First-principles data

YNiHgSn2 intermetallic in #119 by DFT-LDA => cell volume V 210.2 Å³, number of formula units Z 2
AlMoCo2 intermetallic in #65 by DFT (PBEsol) => cell volume V (Z = 2) 96.74 Å³
Pr2H4Te in #166 by DFT (r2SCAN) => unit cell volume (hexagonal axes) 336.6 Å³, number of atoms in the cell 21
KNa2PO3S in #8 by SevenNet-l3i5 (machine-learned potential) => volume of the conventional unit cell (Z = 2) 274.6 Å³, volume per atom 17.16 Å³
cadmium tin oxide (CdSn3O4) in #99 by DFT-LDA => unit cell volume 132.6 Å³, number of atoms in the cell 8
Sn2GeSi in R3m by PET-MAD-S 1.6 (machine-learned potential) => unit-cell volume (hexagonal axes) 678.8 Å³, number of formula units Z 6
ZnO in F-43m by RPBE => volume of the conventional unit cell 102.7 Å³, number of atoms in the cell 8
zirconium selenide (Zr3Se4) in #12 by DFT (r2SCAN) => unit-cell volume (14 atoms) 320.2 Å³, volume per atom 22.87 Å³
bismuth indium gallium oxide (Bi2InGaO6) in #187 by SevenNet-0+D3(BJ) (machine-learned potential) => cell volume (10 atoms) 145.5 Å³
Ag2SnSTeSe in #9 by AM05 => unit cell volume (24 atoms) 678.1 Å³, volume per atom 28.25 Å³
Pd3In intermetallic in #166 by HSE12 => volume of the unit cell (hexagonal axes) 192.2 Å³, number of atoms in the cell 12, volume per atom 16.01 Å³
Y2VRh3 intermetallic in #166 by DFT (r2SCAN) => cell volume V (hexagonal axes) 318.2 Å³, number of atoms in the cell 18, volume per atom 17.68 Å³
InBr2F in C2/m by r2SCAN+rVV10 => volume of the conventional unit cell 450.1 Å³, number of atoms in the cell 16
hafnium zirconium titanium oxide (Hf2ZrTiO8) in #111 by WC => unit cell volume 127.9 Å³, number of formula units Z 1
bismuth monotelluride in #216 by GFN1-xTB (tight binding) => unit cell volume 364.2 Å³, number of formula units Z 4
CdMg4Se3Te2 in #8 by DFT (r2SCAN) => volume of the unit cell 588.1 Å³, number of formula units Z 2
magnesium iridium nickel carbide (MgIrNi2C) in #123 by DFT (r2SCAN) => conventional cell volume (Z = 1) 58.86 Å³
CoInSn intermetallic in #216 by hybrid DFT (HSE06) => unit cell volume (12 atoms) 228.2 Å³, volume per atom 19.01 Å³
lead iron niobium oxide (Pb3FeNb2O9) in #164 by DFT (PBEsol) => volume of the unit cell (Z = 1) 193.1 Å³, volume per atom 12.87 Å³
MnSiO3 in Pbcn by r2SCAN+U => unit cell volume (Z = 8) 466.4 Å³
stannite-type Cu2ZnGeTe4 by rev-vdW-DF2 => unit cell volume 455.1 Å³, number of formula units Z 2, volume per atom 28.44 Å³
Rb2Sr2TiNb2O10 in #37 by DFT (r2SCAN) => unit cell volume (68 atoms) 964.9 Å³
La2Rh2Sn intermetallic in #127 by DFT (r2SCAN) => volume of the conventional unit cell 232.7 Å³, number of atoms in the cell 10
Tl2PoTe3 in #166 by DFT (r2SCAN) => cell volume (hexagonal axes) 661.3 Å³, number of formula units Z 3, volume per atom 36.74 Å³
TiMoCo4 intermetallic in #216 by PET-OMat-S (machine-learned potential) => unit-cell volume 289.6 Å³, number of formula units Z 4, volume per atom 12.07 Å³
In2GaP3 in Imm2 by DFT-LDA => unit cell volume (Z = 2) 274.3 Å³
MnRhPt2 in P4/mmm by DFT (r2SCAN) => cell volume 58.16 Å³, number of formula units Z 1
B11 TiCu by DFT (PBEsol) => cell volume V (Z = 2) 55.09 Å³
Mg2InAl intermetallic in #166 by DFT (r2SCAN) => conventional cell volume (hexagonal axes) 256.3 Å³, number of atoms in the cell 12, volume per atom 21.36 Å³
Sn2TiS3Se3 in #156 by DFT-LDA => cell volume (9 atoms) 197.7 Å³
Lu4Bi3 intermetallic in #220 by r2SCAN+rVV10 => unit-cell volume 770.0 Å³, number of formula units Z 4
CdZn3S2Te2 in #156 by hybrid DFT (HSE06) => conventional cell volume 206.4 Å³, number of formula units Z 1